First-principles data

Task: estimate the r2SCAN result for Ni₅Si₂ in C2/c.
Answer: volume 10.8 Å³ per atom

Task: estimate the r2SCAN result for Sr₂CdO₂Br₂ in C2/m.
Answer: hole mass (along [10−1]) 1.3 m_e, hole mass (along b) 5.6 m_e and hole mass (at 22° from the normal to the ab plane) 7.7 m_e

Task: estimate the r2SCAN result for Ca3Sc2O6 in I4/mmm (on the lattice of Sr3Sc2O6).
Answer: computed band gap 2.97 eV

Q: What does r2SCAN give for Cu₄Au₂Zn in I4/mmm?
A: The colour CIELAB (L*) is 87, the colour CIELAB (a*) is -1, the colour CIELAB (b*) is 11 and the colour CIELAB (C*) is 11.

Task: estimate the PBEsol result for K₂I₂BrCl in P1.
Answer: volume 38.3 Å³ per atom

Q: What does r2SCAN+rVV10 with HSE06 band edges give for the point defect Inᵢ in chalcopyrite silver indium selenide in I4̄2d (remark: further charges may be stable)?
A: The transition level above valence band (+1/0) is 0.92 eV and the transition level below conduction band (+1/0) is 0.01 eV.

Q: What does r2SCAN with HSE06 band edges give for the point defect Nᵢ in zinc-blende aluminum nitride (remark: further charges may be stable)?
A: The transition level above valence band (+2/+1) is 0.70 eV, the transition level below conduction band (+2/+1) is 3.86 eV, the transition level above valence band (+1/0) is 2.44 eV, the transition level below conduction band (+1/0) is 2.11 eV and the transition level above valence band (0/-1) is 3.18 eV.

Task: estimate the r2SCAN+D3(BJ) result for GaClBr₂ in P1.
Answer: volume 26.4 Å³ per atom

Q: What does r2SCAN+rVV10 give for a (001)-oriented surface of silver cyanate (AgOCN) in P2₁/m (terminated by O over C and N)?
A: The filled surface states above valence top is 0.15 eV and the tensile surface stress averaged over directions is 0.0 N/m.

Q: What does r2SCAN+U+rVV10 and HSE06 give for Cs2MnBr4 in Pnma?
A: The static dielectric constant is 7.4.

Task: estimate the AMSET without the carriers' screening of phonons (r2SCAN's bands fitted to HSE06's, with spin-orbit coupling) result for MgSb₂Te₂Se₂ in R3̄m (temperature: 300, bands: hse06, carriers: electrons, doping: 19).
Answer: mobility of electrons at 300 K by AMSET 379 cm²/(V s), mobility of electrons at 300 K by AMSET along the second-best axis 502 cm²/(V s), share of polar phonons in the pure crystal's scattering of electrons at 300 K 98 %, rate at which polar phonons scatter electrons in the pure crystal at 300 K 33.3 per ps, mobility with 10¹⁹ electrons per cm³ at 300 K by AMSET 215 cm²/(V s) and conductivity with 10¹⁹ electrons per cm³ at 300 K by AMSET 344 S/cm

Q: What does PBEsol give for FePd₈ in I4/mmm?
A: The current weighted mean free path at 300 K is 26 nm and the currents spin polarisation towards the majority is 64 %.